Simulation summary

compound  space group  theory  largest spin moment within a sphere [μB]
CaLa₃Co₂O₈  Cm, No. 8  r²SCAN+U  2.41